## TaNbMoC2 [R3m]
DFT-r2SCAN results
resistivity times mean free path, ρλ (along c): 7.405 10⁻¹⁶ Ω m²

## NbHfCN [P3m1]
DFT-r2SCAN results
resistivity times mean free path, ρλ (along c): 19.14 10⁻¹⁶ Ω m²

## Hf2Ni [I4/mcm]
DFT-r2SCAN results
resistivity times mean free path, ρλ (along c): 25.98 10⁻¹⁶ Ω m²

## NiTe [P63/mmc], fixed PdTe cell
DFT-PBEsol results
resistivity times mean free path, ρλ (along c): 6.549 10⁻¹⁶ Ω m²

## hexagonal TiB2, +2% biaxial strain in (0001), no Poisson relaxation
DFT-r2SCAN results
resistivity times mean free path, ρλ (along c): 28.45 10⁻¹⁶ Ω m²
energy relative to the unstrained cell: 15.15 meV/atom
mean in-plane stress, positive in tension: 13.60 GPa

## VTa2CN2 [P3m1], fixed Ta2NbCN2 cell
DFT-PBEsol results
remark: doubtful
resistivity times mean free path, ρλ (along c): 133.2 10⁻¹⁶ Ω m²

## Nb3Ta2 [R-3m], fixed Ta2Mo3 cell
DFT-PBEsol results
resistivity times mean free path, ρλ (along c): 4.951 10⁻¹⁶ Ω m²

## TaTi2C3 [P-3m1], on the lattice of ZrTi2C3
DFT-r2SCAN results
resistivity times mean free path, ρλ (along c): 12.12 10⁻¹⁶ Ω m²